Computed values

Crystal & Theory & Relative excess of the density of states just below the Fermi level over that just above [%] & Density of states on the low-DOS side of the Fermi energy [per eV per atom] \\
\hline
heazlewoodite-type nickel subselenide & r²SCAN & 5 & 0.39 \\